Calculated properties

- MgAs4 (space group P21/c): PET-MAD-S 1.6+D3(BJ) (machine-learned potential) unit cell volume 225.8 Å³, number of atoms in the cell 10, volume per atom 22.58 Å³
- Zr₃TiSn₄O₁₂ (space group P1): DFT-r2SCAN unit cell volume 284.4 Å³, number of atoms in the cell 20, volume per atom 14.22 Å³
- BaSrBi4S12 (space group C2/m): DFT-HSE06 unit cell volume (36 atoms) 1042 Å³, volume per atom 28.95 Å³
- TiPtSi2 (space group Pmmm): DFT-PBEsol unit cell volume (Z = 1) 55.95 Å³